DFT results

[r²SCAN + spin-orbit coupling] B2 In2 Mg1 O6 (No. 2): valence-band spin splitting Δv = 0.00 meV, coefficient α of the SOC-induced valence-band spin splitting = 0.00 eV Å, conduction-band spin splitting Δc = 0.00 meV, conduction band spin splitting parameter αc = 0.00 eV Å
[r²SCAN + spin-orbit coupling] Li2C5O5·2H2O (No. 15): valence-band spin splitting Δv = 0.00 meV, coefficient α of the SOC-induced valence-band spin splitting = 0.00 eV Å, conduction-band spin splitting Δc = 0.00 meV, conduction band spin splitting parameter αc = 0.00 eV Å